Computed values

Compound; Symmetry; Functional; Magnetic moment [μB per atom]
Cu2B3PS4; I-4m2; DFT-PBE; 0.00